First-principles data

compound & symmetry & experimental value & functional & formation energy from the elements [eV/atom] \\
\hline
cubic copper nitride & - & formation enthalpy = 74.4 kJ/mol (D0_9, 298.15 K) & OFR2 & 0.23 \\
UPdSb$_2$ & P4/nmm, tetragonal & - & r2SCAN meta-GGA & -0.65 \\
TiAg3Zn4 & P4/mmm & - & r2SCAN meta-GGA & -0.09 \\
HfRhPdCu & Pmmm & - & r2SCAN meta-GGA & -0.71 \\
Zr$_6$C$_2$N & P4$_2$/mnm, tetragonal & - & r2SCAN+rVV10 & -0.94 \\
YbYSe$_3$ & Cmcm, orthorhombic & - & r2SCAN+rVV10 & -2.02 \\
Na$_4$Pa$_3$NpN$_8$ & R-3m, rhombohedral & - & r2SCAN meta-GGA & -1.35 \\
PtCu4Zn4 & I4/mmm & - & r2SCAN meta-GGA & -0.19 \\
MgSiCo$_2$ & Fm-3m, cubic & - & MS1 & -0.27 \\
Fe$_2$Rh$_9$Zn & P4/mmm, tetragonal & - & r2SCAN meta-GGA & -0.12 \\
Pd$_2$Cd$_5$Ag & Cmmm, orthorhombic & - & r2SCAN meta-GGA & -0.25 \\
EuCu(CO3)2 & C2/c & - & r2SCAN+U & -1.92 \\